crystal  symmetry  method  remark  Seebeck coefficient S (undoped, DOS scattering, 300 K) [uV/K]  Seebeck coefficient S (undoped, DOS scattering, 600 K) [uV/K]  Seebeck coefficient S (undoped, DOS scattering, 900 K) [uV/K]
BaSi2  P4332  r2SCAN + SOC  The undoped crystal's own electrons and holes change the coefficient by 10 μV/K or more up to 10¹⁸ per cm³ at 300 K, up to 10²⁰ at 600 K and up to 10²⁰ at 900 K, and the second set's often at heavier doping and lower temperature too. Those values hang on the gap, and on giving electrons and holes the same relaxation time. r2SCAN usually makes a gap too narrow. HSE06 gives these bands a gap of 0.36 eV  305  184  150